[r²SCAN+rVV10 with HSE06 band edges] Fddd RuAl2(001) on Pnma GeSe(100): valence-band edge of RuAl2 above that of GeSe = 0.88 eV, conduction-band edge of RuAl2 above that of GeSe = 0.14 eV
[r²SCAN+rVV10 with HSE06 band edges] P-3m1 MgBe2N2(0001) on P63/mmc WS2(0001): valence-band edge of MgBe2N2 above that of WS2 = 0.55 eV, conduction-band edge of MgBe2N2 above that of WS2 = 4.47 eV